Calculated properties

1. Ru2Cu7 in Immm: DFT (PBEsol) unit cell volume 215.0 Å³, number of formula units Z 2
2. BaAlGa<sub>2</sub>Si (barium aluminum gallium silicide) in #107: DFT (LDA) volume of the unit cell (Z = 2) 212.8 Å³
3. intermetallic BaMg<sub>4</sub>Cu in #51: DFT (r2SCAN) unit cell volume 316.6 Å³, number of formula units Z 2
4. Mo<sub>2</sub>Cr<sub>2</sub>C<sub>3</sub> (molybdenum chromium carbide) in #12: SevenNet-l3i5 (machine-learned potential) unit cell volume (14 atoms) 152.9 Å³
5. Na<sub>5</sub>CuO<sub>2</sub>Se in #123: r2SCAN+rVV10 unit cell volume (9 atoms) 169.2 Å³, volume per atom 18.80 Å³
6. Sr<sub>4</sub>Pd<sub>3</sub>P (strontium palladium phosphide) in #25: DFT (r2SCAN) unit cell volume (Z = 1) 218.8 Å³
7. tantala in #15: DFT (r2SCAN) cell volume V (84 atoms) 1012 Å³
8. ZrTiAu2In4 in Cmmm: SevenNet-0 (machine-learned potential) conventional cell volume 330.8 Å³, number of formula units Z 2